Formula & Symmetry & Functional & Result \\
\hline
K$_2$PbUBr$_8$ & No. 10 & r2SCAN+U & mean K Bader volume 22.7 Å3; mean Pb Bader volume 26.8 Å3; mean U Bader volume 20.3 Å3; mean Br Bader volume 44.6 Å3 \\
Ag2AuGe & C2/c & r²SCAN & mean Ag Bader volume 17.2 Å3; mean Au Bader volume 20.7 Å3; mean Ge Bader volume 16.5 Å3 \\
Na$_6$NiI$_8$ & No. 225 & r2SCAN+U+rVV10 & mean Na Bader volume 10.0 Å3; mean Ni Bader volume 13.3 Å3; mean I Bader volume 52.4 Å3 \\
Sn$_4$As$_3$P & No. 123 & r²SCAN & mean Sn Bader volume 21.3 Å3; mean As Bader volume 25.3 Å3; mean P Bader volume 24.5 Å3 \\
Sc$_3$MgAu$_4$ & No. 166 & r²SCAN & mean Sc Bader volume 10.8 Å3; mean Mg Bader volume 6.2 Å3; mean Au Bader volume 28.3 Å3 \\
La3NiGe3 & C2/m & r²SCAN & mean La Bader volume 24.6 Å3; mean Ni Bader volume 17.2 Å3; mean Ge Bader volume 26.1 Å3 \\
Ca$_3$Mg$_2$Pd$_4$ & No. 12 & r²SCAN & mean Ca Bader volume 15.2 Å3; mean Mg Bader volume 8.8 Å3; mean Pd Bader volume 34.1 Å3 \\
Sr$_2$Mg$_5$As$_3$N$_2$ & No. 139 & r²SCAN & mean Sr Bader volume 19.2 Å3; mean Mg Bader volume 5.8 Å3; mean As Bader volume 39.4 Å3; mean N Bader volume 19.8 Å3 \\